| crystal | space group | theory | remark | result |
|---|---|---|---|---|
| BaMn$_4$Sn$_2$ | P4$_2$/mnm, no. 136 | r²SCAN | - | total spin moment 0.00 μB/formula unit |
| LiBaH$_3$ | Pm$\bar{3}$m, no. 221 | r²SCAN | - | total magnetic moment 0.00 μB/formula unit |
| Fe$_3$Pd | P$\bar{6}$m2, no. 187 | r²SCAN | another spin order may be lower | net moment per formula unit 8.74 μB |
| Rb$_2$NiCl$_6$ | I4/mmm, no. 139 | r2SCAN+rVV10 | - | net moment per formula unit 0.00 μB |
| Cr$_6$MnFe | P4/mmm, no. 123 | r²SCAN | - | total spin moment 1.08 μB per formula unit |
| Sr$_2$FeCrO$_6$ | Fm$\bar{3}$m, no. 225 | r²SCAN | - | magnetic moment 3.43 μB per formula unit |
| NiPt | Pmmn, no. 59 | r²SCAN | - | total magnetic moment per formula unit 1.27 μB |
| Rb$_3$NaAu$_4$ | I$\bar{4}$m2, no. 119 | r²SCAN | - | magnetic moment 0.00 μB/formula unit |
| Zr$_2$H$_3$ | P4$_2$/mcm, no. 132 | r²SCAN | - | total magnetic moment 0.00 μB/formula unit |
| Ca$_3$Ru$_2$O$_7$ | I4/mmm, no. 139 | GGA-PBE | - | total spin moment per formula unit 3.99 μB |
| VCd3 | Pm-3m | r²SCAN | not the ground state | total spin moment 3.03 μB/formula unit |
| NpCo$_2$ | R$\bar{3}$m, no. 166 | LDA | - | net moment 0.00 μB/formula unit |
| Sc2OsAl | P4/mmm | r²SCAN | - | magnetic moment 0.00 μB per formula unit |
| TlCuCdTe$_2$ | I$\bar{4}$m2, no. 119 | r2SCAN+rVV10 | - | net magnetic moment 0.00 μB per formula unit |
| Ne$_2$MoS$_2$ | P$\bar{3}$m1, no. 164 | r2SCAN+rVV10 | - | net magnetic moment per f.u. 0.00 μB |
| CsAlWSi2N5 | P3 | r2SCAN+rVV10 | - | magnetic moment per formula unit 0.00 μB |
| Ta$_3$O$_2$ | P4/mmm, no. 123 | r²SCAN | - | total magnetic moment 0.00 μB per formula unit |
| Tl$_2$HgSe$_4$ | Cmc2$_1$, no. 36 | r²SCAN | - | magnetic moment 0.00 μB/formula unit |
| SrTiInSi$_2$ | Pnma, no. 62 | r²SCAN | - | total spin moment 0.00 μB/formula unit |
| OsO$_2$F | P4/mmm, no. 123 | r2SCAN+rVV10 | - | net moment per formula unit 0.00 μB |
| Y$_8$Al | I4/mmm, no. 139 | r²SCAN | - | total magnetic moment 0.00 μB/formula unit |
| ScInO | R$\bar{3}$m, no. 166 | r²SCAN | - | total magnetic moment 0.00 μB per formula unit |
| TlFeOF$_2$ | P4/mmm, no. 123 | r²SCAN | - | total spin moment 0.00 μB per formula unit |
| BaSrY$_2$S$_5$ | Pnnm, no. 58 | r²SCAN | - | total spin moment 0.00 μB/formula unit |